Formula & Symmetry & Functional & Switching barrier upper bound [meV/atom] & Polar well depth upper bound [meV/atom] & Non-polar reference's energy above the crystal [meV/atom] \\
\hline
potassium zinc phosphate & #33 & r2SCAN meta-GGA & 66.6 & 16.6 & 16.6 \\